{"formula": "SnZn2Se4", "sg": "I-42m, #121", "xc": "r2SCAN and r2SCAN+rVV10", "remark": "signs depend on the cell's orientation", "ionic contribution to the Pockels coefficient r63 [pm/V]": 0.35, "ionic contribution to the Pockels coefficient r41 [pm/V]": 0.23}
{"formula": "ordered Zr0.75Ti0.25O2", "sg": "I-42m, #121", "xc": "r2SCAN", "remark": "signs depend on the cell's orientation", "ionic contribution to the Pockels coefficient r41 [pm/V]": -2.09, "ionic contribution to the Pockels coefficient r63 [pm/V]": 0.11}
{"formula": "Sr3B6O11F2", "sg": "P21, #4", "xc": "r2SCAN", "remark": "signs depend on the cell's orientation", "ionic contribution to the Pockels coefficient r22 [pm/V]": -0.67, "ionic contribution to the Pockels coefficient r61 [pm/V]": 0.32, "ionic contribution to the Pockels coefficient r12 [pm/V]": 0.22, "ionic contribution to the Pockels coefficient r41 [pm/V]": 0.09, "ionic contribution to the Pockels coefficient r63 [pm/V]": 0.07, "ionic contribution to the Pockels coefficient r52 [pm/V]": 0.02}
{"formula": "half-Heusler SnIrNb", "xc": "r2SCAN", "remark": "signs depend on the cell's orientation", "ionic contribution to the Pockels coefficient r41 [pm/V]": -0.93}
{"formula": "TlNO2", "sg": "P3121", "xc": "r2SCAN", "remark": "signs depend on the cell's orientation", "ionic contribution to the Pockels coefficient r41 [pm/V]": -2.94, "ionic contribution to the Pockels coefficient r11 [pm/V]": 1.20}
{"formula": "Ba2MgBi2", "sg": "Cmc21", "xc": "r2SCAN and r2SCAN+rVV10", "remark": "signs depend on the cell's orientation", "ionic contribution to the Pockels coefficient r23 [pm/V]": 1.24, "ionic contribution to the Pockels coefficient r33 [pm/V]": -2.12, "ionic contribution to the Pockels coefficient r42 [pm/V]": 0.67, "ionic contribution to the Pockels coefficient r13 [pm/V]": 0.70, "ionic contribution to the Pockels coefficient r51 [pm/V]": 0.20}
{"formula": "Cu3P11", "sg": "Cm", "xc": "r2SCAN", "remark": "signs depend on the cell's orientation", "ionic contribution to the Pockels coefficient r62 [pm/V]": 0.06, "ionic contribution to the Pockels coefficient r21 [pm/V]": 0.07, "ionic contribution to the Pockels coefficient r42 [pm/V]": -0.06, "ionic contribution to the Pockels coefficient r11 [pm/V]": -0.05, "ionic contribution to the Pockels coefficient r23 [pm/V]": 0.18, "ionic contribution to the Pockels coefficient r33 [pm/V]": 0.06}
{"formula": "ZnGeAsP", "sg": "I212121", "xc": "r2SCAN", "remark": "signs depend on the cell's orientation", "ionic contribution to the Pockels coefficient r63 [pm/V]": 0.63, "ionic contribution to the Pockels coefficient r41 [pm/V]": 0.54, "ionic contribution to the Pockels coefficient r52 [pm/V]": 0.62}
{"formula": "Sr3CaHf4O12", "sg": "Pm", "xc": "r2SCAN", "remark": "signs depend on the cell's orientation", "ionic contribution to the Pockels coefficient r11 [pm/V]": -0.88, "ionic contribution to the Pockels coefficient r62 [pm/V]": 0.59, "ionic contribution to the Pockels coefficient r42 [pm/V]": -0.55, "ionic contribution to the Pockels coefficient r31 [pm/V]": 0.29, "ionic contribution to the Pockels coefficient r53 [pm/V]": 0.27, "ionic contribution to the Pockels coefficient r13 [pm/V]": -0.28}
{"formula": "GaBi3S6", "sg": "Cmc21, #36", "xc": "r2SCAN and r2SCAN+rVV10", "remark": "signs depend on the cell's orientation", "ionic contribution to the Pockels coefficient r42 [pm/V]": -9.15, "ionic contribution to the Pockels coefficient r23 [pm/V]": -5.17, "ionic contribution to the Pockels coefficient r33 [pm/V]": 3.72, "ionic contribution to the Pockels coefficient r51 [pm/V]": -4.11, "ionic contribution to the Pockels coefficient r13 [pm/V]": -3.23}
{"formula": "Zn(NH3)CO3", "sg": "Pna21, #33", "xc": "r2SCAN and r2SCAN+rVV10", "remark": "signs depend on the cell's orientation", "ionic contribution to the Pockels coefficient r42 [pm/V]": -1.61, "ionic contribution to the Pockels coefficient r33 [pm/V]": -1.61, "ionic contribution to the Pockels coefficient r23 [pm/V]": -0.55, "ionic contribution to the Pockels coefficient r13 [pm/V]": 0.13, "ionic contribution to the Pockels coefficient r51 [pm/V]": -0.40}
{"formula": "SrCaCr2O8", "sg": "I-4m2", "xc": "r2SCAN", "remark": "signs depend on the cell's orientation", "ionic contribution to the Pockels coefficient r13 [pm/V]": 0.82, "ionic contribution to the Pockels coefficient r51 [pm/V]": 0.62}
{"formula": "AgGaTeS", "sg": "Cc", "xc": "r2SCAN and r2SCAN+rVV10", "remark": "signs depend on the cell's orientation", "ionic contribution to the Pockels coefficient r42 [pm/V]": -0.84, "ionic contribution to the Pockels coefficient r51 [pm/V]": 1.05, "ionic contribution to the Pockels coefficient r23 [pm/V]": -0.61, "ionic contribution to the Pockels coefficient r13 [pm/V]": 0.67, "ionic contribution to the Pockels coefficient r53 [pm/V]": 0.37, "ionic contribution to the Pockels coefficient r31 [pm/V]": -0.23}
{"formula": "Sc3InS6", "sg": "R3", "xc": "r2SCAN", "remark": "signs depend on the cell's orientation", "ionic contribution to the Pockels coefficient r33 [pm/V]": 0.35, "ionic contribution to the Pockels coefficient r51 [pm/V]": 0.70, "ionic contribution to the Pockels coefficient r22 [pm/V]": 0.11, "ionic contribution to the Pockels coefficient r11 [pm/V]": 0.49, "ionic contribution to the Pockels coefficient r41 [pm/V]": 0.13, "ionic contribution to the Pockels coefficient r13 [pm/V]": -0.16}
{"formula": "Ag2SrSiSe4", "sg": "I222, #23", "xc": "r2SCAN and r2SCAN+rVV10", "remark": "signs depend on the cell's orientation", "ionic contribution to the Pockels coefficient r52 [pm/V]": 2.06, "ionic contribution to the Pockels coefficient r41 [pm/V]": 1.50, "ionic contribution to the Pockels coefficient r63 [pm/V]": 1.07}
{"formula": "Cu2ZnSiSe3S", "sg": "Cm", "xc": "r2SCAN", "remark": "signs depend on the cell's orientation", "ionic contribution to the Pockels coefficient r42 [pm/V]": -0.33, "ionic contribution to the Pockels coefficient r23 [pm/V]": -0.03, "ionic contribution to the Pockels coefficient r51 [pm/V]": 0.44, "ionic contribution to the Pockels coefficient r13 [pm/V]": 0.16, "ionic contribution to the Pockels coefficient r33 [pm/V]": 0.02, "ionic contribution to the Pockels coefficient r11 [pm/V]": 0.07}
{"formula": "WZn2SrN4", "sg": "I-42m, #121", "xc": "r2SCAN", "remark": "signs depend on the cell's orientation", "ionic contribution to the Pockels coefficient r63 [pm/V]": 2.44, "ionic contribution to the Pockels coefficient r41 [pm/V]": 0.61}
{"formula": "Zr3GeO8", "sg": "I-42m, #121", "xc": "r2SCAN", "remark": "signs depend on the cell's orientation", "ionic contribution to the Pockels coefficient r41 [pm/V]": -1.94, "ionic contribution to the Pockels coefficient r63 [pm/V]": -0.91}
{"formula": "InAuSe2", "sg": "I-42m, #121", "xc": "r2SCAN and r2SCAN+rVV10", "remark": "signs depend on the cell's orientation", "ionic contribution to the Pockels coefficient r41 [pm/V]": 0.77, "ionic contribution to the Pockels coefficient r63 [pm/V]": -0.30}
{"formula": "ZnBa2Se2F2", "sg": "P-4m2, #115", "xc": "r2SCAN", "remark": "signs depend on the cell's orientation", "ionic contribution to the Pockels coefficient r13 [pm/V]": -1.24, "ionic contribution to the Pockels coefficient r51 [pm/V]": -0.07}
{"formula": "ordered Zr0.5Ti0.5O2", "sg": "P21212, #18", "xc": "r2SCAN", "remark": "signs depend on the cell's orientation", "ionic contribution to the Pockels coefficient r52 [pm/V]": -11.4, "ionic contribution to the Pockels coefficient r41 [pm/V]": -10.5, "ionic contribution to the Pockels coefficient r63 [pm/V]": -0.56}
{"formula": "K3Nb3O12B2", "sg": "P31m, #157", "xc": "r2SCAN", "remark": "signs depend on the cell's orientation", "ionic contribution to the Pockels coefficient r33 [pm/V]": -31.6, "ionic contribution to the Pockels coefficient r13 [pm/V]": -5.52, "ionic contribution to the Pockels coefficient r51 [pm/V]": -5.18, "ionic contribution to the Pockels coefficient r11 [pm/V]": -0.53}
{"formula": "stannite GaZn2CuSe4", "sg": "I-42m, #121", "xc": "r2SCAN", "remark": "signs depend on the cell's orientation", "ionic contribution to the Pockels coefficient r63 [pm/V]": -0.47, "ionic contribution to the Pockels coefficient r41 [pm/V]": -0.33}